DFT results

Task: estimate the r2SCAN + spin-orbit coupling result for Y<sub>2</sub>Pt<sub>2</sub>S<sub>7</sub> (space group Fd-3m).
Answer: valence spin splitting 0.00 meV, valence spin splitting coefficient α 0.00 eV Å, conduction spin splitting 0.00 meV and conduction spin splitting coefficient α 0.00 eV Å

Task: estimate the r2SCAN + spin-orbit coupling result for CdTaO<sub>3</sub>F (space group P2<sub>1</sub>/m).
Answer: valence spin splitting 0.00 meV, valence spin splitting coefficient α 0.00 eV Å, conduction spin splitting 0.00 meV and conduction spin splitting coefficient α 0.00 eV Å

Task: estimate the r2SCAN + spin-orbit coupling result for Rb2CuAgH4 (space group Fddd).
Answer: valence spin splitting 0.00 meV, valence spin splitting coefficient α 0.00 eV Å, conduction spin splitting 0.00 meV and conduction spin splitting coefficient α 0.00 eV Å

Task: estimate the r2SCAN + spin-orbit coupling result for Sr3Ce2ThN6 (space group C2/m).
Answer: valence spin splitting 0.00 meV, valence spin splitting coefficient α 0.00 eV Å, conduction spin splitting 0.00 meV and conduction spin splitting coefficient α 0.00 eV Å

Q: What does r2SCAN + spin-orbit coupling give for PbAl<sub>4</sub>O<sub>7</sub> (space group Pmn2<sub>1</sub>)?
A: The valence spin splitting is 0.00 meV, the conduction spin splitting is 25 meV and the conduction spin splitting coefficient α is 0.30 eV Å.

Q: What does r2SCAN + spin-orbit coupling give for C<sub>4</sub>H<sub>2</sub>BrIN<sub>2</sub> (space group Pnma)?
A: The valence spin splitting is 0.00 meV, the valence spin splitting coefficient α is 0.00 eV Å, the conduction spin splitting is 0.00 meV and the conduction spin splitting coefficient α is 0.00 eV Å.

Q: What does r2SCAN + spin-orbit coupling give for CeMgTeO<sub>6</sub> (space group P-31c)?
A: The valence spin splitting is 0.00 meV, the valence spin splitting coefficient α is 0.00 eV Å, the conduction spin splitting is 0.00 meV and the conduction spin splitting coefficient α is 0.00 eV Å.

Task: estimate the r2SCAN + spin-orbit coupling result for BaGa<sub>4</sub>O<sub>7</sub> (space group P6<sub>3</sub>/m).
Answer: valence spin splitting 0.00 meV, valence spin splitting coefficient α 0.00 eV Å, conduction spin splitting 0.00 meV and conduction spin splitting coefficient α 0.00 eV Å

Task: estimate the r2SCAN + spin-orbit coupling result for PtSeO<sub>3</sub> (space group P2<sub>1</sub>/m).
Answer: valence spin splitting 0.00 meV, valence spin splitting coefficient α 0.00 eV Å, conduction spin splitting 0.00 meV and conduction spin splitting coefficient α 0.00 eV Å

Q: What does r2SCAN + spin-orbit coupling give for In<sub>2</sub>Si<sub>2</sub>O<sub>7</sub> (space group C2/m)?
A: The valence spin splitting is 0.00 meV, the valence spin splitting coefficient α is 0.00 eV Å, the conduction spin splitting is 0.00 meV and the conduction spin splitting coefficient α is 0.00 eV Å.

Q: What does r2SCAN + spin-orbit coupling give for C<sub>13</sub>H<sub>15</sub>ClMoO<sub>3</sub> (space group P-1)?
A: The valence spin splitting is 0.00 meV, the valence spin splitting coefficient α is 0.00 eV Å, the conduction spin splitting is 0.00 meV and the conduction spin splitting coefficient α is 0.00 eV Å.

Task: estimate the r2SCAN + spin-orbit coupling result for Cd<sub>2</sub>OS (space group Cm).
Answer: valence spin splitting 1 meV and conduction spin splitting 0.00 meV